Calculated properties

Compound, Symmetry, System, Functional, Remark, Result
C16H8Cl2Cu2N4O2, "P-1, #2", conduction-band electrons, HSE06 with spin–orbit coupling, "The electrons are so heavy that they may hop rather than move in bands, which the calculation assumes", (PF/τ)_max (300 K) 2.9 ×10¹⁰ W/(m K² s); (PF/τ)_max (600 K) 2.5 ×10¹⁰ W/(m K² s); (PF/τ)_max (900 K) 1.9 ×10¹⁰ W/(m K² s)
AuCa on a-HfO2, -, -, r2SCAN with HSE06 band edges, a learned potential made the glass; doubtful, φ_Bp 4.57 eV
YNi2Ge2, I4/mmm, -, r2SCAN+rVV10, -, theoretical band gap 0.00 eV
"cubic Rb2O(110)/cubic RbF(100) heterointerface, fit 2", -, -, r2SCAN+rVV10 with HSE06 band edges, -, valence band offset ΔE_v (positive if lower in RbF) 4.49 eV; conduction band offset ΔE_c (positive if lower in RbF) -0.507 eV
CuBO2, "I-42d, #122", -, r2SCAN+U, -, total magnetic moment per atom 0.00 μB/atom
Rb7Mg3Os2Ta2O12F9, "P4/nmm, #129", -, r2SCAN, -, total magnetic moment per atom 0.00 μB/atom
Ba4NdMn3O12, "R-3m, #166", -, r2SCAN+U, -, occupation n_2p per O atom 5.1; occupied O 2p band centre relative to E_F -1.96 eV
CoPd4Cu, "P4/mmm, #123", -, r2SCAN, -, total magnetic moment per atom 0.48 μB/atom